First-principles data

At the r2SCAN+U shifted to the HSE06 gap level, CsBaCrF6 [Imma] shows a photon energy at which the direct absorption coefficient reaches 1 μm⁻¹ of 5.20 eV, a calculated blueshift of the absorption onset from the bandgap of 0.51 eV, a photon energy at which the direct absorption coefficient reaches 10 μm⁻¹ of 8.54 eV, an absorption coefficient at 589 nm from direct transitions of 0.00 per μm and an ideal solar cell efficiency for a 0.5 μm thick absorber with direct absorption only of 0.0 %.
According to DFT (r2SCAN), Cd2OSe [P4/nmm] has a formation energy of -0.89 eV/atom.
At the HSE06+SOC level, p-type transport in Cu2HgO4 [I41/a] shows a S (600 K, doping 1e+18 cm⁻³) of 797 uV/K, a S (600 K, doping 1e+19 cm⁻³) of 599 uV/K, a S (600 K, doping 1e+20 cm⁻³) of 401 uV/K and a S (600 K, doping 1e+21 cm⁻³) of 210 uV/K.
According to r2SCAN+rVV10, C10H10CuN6O6 [P-1] has an energy above hull (E_hull) of 442 meV per atom, a cohesive energy of the solid of 4.71 eV/atom and a density of 1.80 g/cm^3.
At the r2SCAN+rVV10 with HSE06 band edges level, substitutional bromine in Te [R-3] (in the growth limit that most favours this defect) (remark: further charges may be stable) shows an E_form (EF at midgap) of 1.10 eV.
According to DFT (r2SCAN), BiScS3 [R3c] (remark: signs depend on the cell's orientation) has a r13 (ionic) of 5.33 pm/V, a r33 (ionic) of 4.45 pm/V, a r22 (ionic) of 4.21 pm/V and a r51 (ionic) of 3.32 pm/V.
At the DFT (r2SCAN) level, Mg2PdO4 [Cmmm] (evaluated at temperature T = 600 K) shows an upper cut-off frequency enclosing 50% of the integrated spectral thermal conductivity κ(ω) of 150 1/cm and an upper cut-off frequency enclosing 90% of the integrated spectral thermal conductivity κ(ω) of 338 1/cm.
At the DFT (r2SCAN) level, Mg2RhAg [Fm-3m] shows an unscreened Drude plasma energy of 6.70 eV, an energy of the lowest plasmon mode of 10.97 eV, a plasmonic figure of merit −ε′/ε″ at 633 nm of 0.95, an absorptance averaged over the solar spectrum in the opaque limit of 30 %, a visible light transmittance of a 10 nm film of 41 % and an average interband ε₂ between 800 and 2500 nm of 20.
At the DFT (r2SCAN) level, Ca3Ga3Al [C2/m] shows a bulk elastic modulus of 47 GPa.
At the DFT (r2SCAN) level, HfRh [P4/mmm] shows an elastic stiffness constant C44 of 54.62 GPa.
According to r2SCAN+rVV10, Fm-3m CsF(100) on Fm-3m PbS(100) has an interface separation energy of 0.400 J m-2, a minimum distance across the interface d_min of 3.01 Å and an interfacial dipole of -1.55 eV.
According to DFT (r2SCAN), Ti2Ta5 [I4/mmm] has a net magnetization of 0.00 μB per atom.